First-principles data

At the r²SCAN+rVV10 level, Cu3NbPdS4 in I222 shows a mass density of 5.39 g cm⁻³, an energy relative to the most stable decomposition products of 92 meV per atom and a cohesive energy per atom of 4.54 eV atom⁻¹. According to r²SCAN+rVV10, ReGaBeO6 in P2_12_12, No. 18 has a mass density of 5.22 g cm⁻³, an energy relative to the most stable decomposition products of 51 meV per atom and a cohesive energy per atom of 5.60 eV atom⁻¹.